Crystal; Space group; Functional; Phonon-limited electron mean free path at 300 K [nm]; Phonon-limited electrical resistivity at 300 K [uOhm cm]
GdFeNi4; Pmma; phonons alone in PBEsol, with the spins held in order, at 300 K; 14.3; 16.98